With PBEsol, harmonic, we obtain for Au (space group Fm-3m) a lowest phonon frequency at cell-doubling q-points (PBEsol, negative if imaginary) of 59 cm-1, a PBEsol minimum phonon frequency ω_min (negative if imaginary, otherwise set to 0) of 0 cm-1, a PBEsol highest phonon frequency ω_max of 153 cm-1, a ⟨ω_ph⟩ from PBEsol of 89 cm-1, a PBEsol first phonon gap edge ratio (upper/lower, 1 if gapless) of 1 and a ZPE (PBEsol) of 16.6 meV/atom.